Computed values

formula & space group & functional & computed band gap [eV] \\
\hline
rhombohedral BaSi(BO3)2 & R-3 & HSE06 & 6.68 \\